tetragonal Cr2GeO5 [P41] by r2SCAN+U → volume of the unit cell (Z = 4) 335.0 Å³
Ca3Zn8Sn3 [Immm] by r2SCAN meta-GGA → unit-cell volume 576.0 Å³, number of atoms in the cell 28
zinc blende ZnO by PET-OMat-S+D3(BJ) (machine-learned potential) → unit-cell volume 97.00 Å³, number of atoms in the cell 8, volume per atom 12.12 Å³
orthorhombic OsB2 [Pmmn] by r2SCAN meta-GGA → unit cell volume 54.87 Å³, number of atoms in the cell 6, volume per atom 9.145 Å³